DFT results

When orthorhombic PdAgAu14 in Amm2, No. 38 is calculated with DFT-r2SCAN, the electrons per atom (filled shells, Pd 4d) is 9.5, the band centre from the Fermi level (filled shells, Pd 4d) is -2.07 eV, the electrons per atom (filled shells, Ag 4d) is 9.9, the band centre from the Fermi level (filled shells, Ag 4d) is -4.41 eV, the electrons per atom (filled shells, Au 5d) is 9.8 and the band centre from the Fermi level (filled shells, Au 5d) is -4.20 eV.
When rhombohedral AlCrO3 in R-3, No. 148 is calculated with r2SCAN+U, the electrons per atom (filled shells, Cr 3d) is 4.1, the band centre from the valence band top (filled shells, Cr 3d) is -1.97 eV, the electrons per atom (filled shells, Al 3p) is 0.6, the band centre from the valence band top (filled shells, Al 3p) is -4.60 eV, the electrons per atom (filled shells, O 2p) is 5.1 and the band centre from the valence band top (filled shells, O 2p) is -3.44 eV.
When rhombohedral Ba2AlNbO6 (barium aluminum niobate) in R-3m, No. 166 is calculated with DFT-r2SCAN, the electrons per atom (filled shells, O 2p) is 5.1 and the band centre from the valence band top (filled shells, O 2p) is -2.24 eV.
We ran DFT-r2SCAN on monoclinic SrMgGa in C2/m, No. 12 and found that its electrons per atom (filled shells, Ga 4s) is 1.5, its band centre from the Fermi level (filled shells, Ga 4s) is -5.98 eV, its electrons per atom (filled shells, Ga 4p) is 3.3 and its band centre from the Fermi level (filled shells, Ga 4p) is -1.57 eV.
We ran DFT-r2SCAN on cubic ZnInGa in F-43m, No. 216 and found that its electrons per atom (filled shells, Ga 4s) is 1.4, its band centre from the Fermi level (filled shells, Ga 4s) is -5.80 eV, its electrons per atom (filled shells, Ga 4p) is 2.3 and its band centre from the Fermi level (filled shells, Ga 4p) is -3.40 eV.
We ran DFT-r2SCAN on hexagonal Ba5Ga5Sn in P-6m2, No. 187 and found that its electrons per atom (filled shells, Ba 5p) is 6.0, its band centre from the Fermi level (filled shells, Ba 5p) is -14.25 eV, its electrons per atom (filled shells, Ga 4s) is 1.2, its band centre from the Fermi level (filled shells, Ga 4s) is -5.98 eV, its electrons per atom (filled shells, Ga 4p) is 2.6 and its band centre from the Fermi level (filled shells, Ga 4p) is -2.46 eV.
We ran DFT-r2SCAN on orthorhombic EuV2O6(IO3) in Pbcm, No. 57 and found that its electrons per atom (filled shells, Eu 5d) is 1.1, its band centre from the valence band top (filled shells, Eu 5d) is -3.10 eV, its electrons per atom (filled shells, Eu 4f) is 6.2, its band centre from the valence band top (filled shells, Eu 4f) is -1.06 eV, its electrons per atom (filled shells, V 3d) is 2.9 and its band centre from the valence band top (filled shells, V 3d) is -3.29 eV.
We ran DFT-r2SCAN on tetragonal CeRuSi3 in I4mm, No. 107 and found that its electrons per atom (filled shells, Si 3p) is 2.6 and its band centre from the Fermi level (filled shells, Si 3p) is -3.64 eV.
We ran r2SCAN+U on orthorhombic Ba7Mn8V2O10F23 in Cmmm, No. 65 and found that its electrons per atom (filled shells, O 2p) is 5.0, its band centre from the Fermi level (filled shells, O 2p) is -3.98 eV, its electrons per atom (filled shells, F 2p) is 5.7 and its band centre from the Fermi level (filled shells, F 2p) is -5.06 eV.
When monoclinic Rb3PtP2 in C2/c, No. 15 is calculated with r2SCAN+rVV10, the electrons per atom (filled shells, Rb 4p) is 6.0, the band centre from the Fermi level (filled shells, Rb 4p) is -12.71 eV, the electrons per atom (filled shells, Pt 5d) is 9.2, the band centre from the Fermi level (filled shells, Pt 5d) is -2.82 eV, the electrons per atom (filled shells, P 3p) is 4.0 and the band centre from the Fermi level (filled shells, P 3p) is -2.98 eV.
We ran r2SCAN+rVV10 on triclinic C6H12FeN8O8 in P-1, No. 2 and found that its electrons per atom (filled shells, Fe 3d) is 6.5, its band centre from the valence band top (filled shells, Fe 3d) is -1.10 eV, its electrons per atom (filled shells, C 2p) is 2.3, its band centre from the valence band top (filled shells, C 2p) is -5.89 eV, its electrons per atom (filled shells, O 2p) is 4.7 and its band centre from the valence band top (filled shells, O 2p) is -5.30 eV.
When cubic Cs2LiCr(CN)6 (dicesium lithium hexacyanochromate(III)) in Fm-3m, No. 225 is calculated with DFT-r2SCAN, the electrons per atom (filled shells, Cs 5p) is 6.0, the band centre from the valence band top (filled shells, Cs 5p) is -6.87 eV, the electrons per atom (filled shells, Cr 3d) is 4.6, the band centre from the valence band top (filled shells, Cr 3d) is -1.63 eV, the electrons per atom (filled shells, C 2p) is 2.6 and the band centre from the valence band top (filled shells, C 2p) is -2.67 eV.
When orthorhombic C14H12Br2S3 in P21212, No. 18 is calculated with r2SCAN+rVV10, the electrons per atom (filled shells, C 2p) is 3.1, the electrons per atom (filled shells, H 1s) is 0.7, the band centre from the valence band top (filled shells, H 1s) is -5.68 eV, the electrons per atom (filled shells, S 3p) is 4.1, the band centre from the valence band top (filled shells, S 3p) is -2.86 eV and the electrons per atom (filled shells, Br 4p) is 5.1.
We ran DFT-r2SCAN on tetragonal HoB2C2 in P4/mbm, No. 127 and found that its electrons per atom (filled shells, Ho 5d) is 1.8, its electrons per atom (filled shells, B 2p) is 2.3, its electrons per atom (filled shells, C 2p) is 3.4 and its band centre from the Fermi level (filled shells, C 2p) is -5.66 eV.
When trigonal Ca2AgAu6 in P-3m1, No. 164 is calculated with DFT-r2SCAN, the electrons per atom (filled shells, Ag 4d) is 9.9, the band centre from the Fermi level (filled shells, Ag 4d) is -4.96 eV, the electrons per atom (filled shells, Au 5d) is 9.8 and the band centre from the Fermi level (filled shells, Au 5d) is -4.54 eV.
We ran r2SCAN+rVV10 on C3H6P2O3 in Pmn21 and found that its electrons per atom (filled shells, C 2p) is 3.0, its band centre from the valence band top (filled shells, C 2p) is -5.09 eV, its electrons per atom (filled shells, H 1s) is 0.7, its band centre from the valence band top (filled shells, H 1s) is -5.85 eV, its electrons per atom (filled shells, P 3p) is 2.4 and its band centre from the valence band top (filled shells, P 3p) is -2.74 eV.